Calculated properties

MgO in Fm$\bar{3}$m, cubic
functional: derived from r2SCAN and from AFQMC on cohesion (with the RPA's size correction)
AFQMC cohesive energy density: 0.558 eV/Å³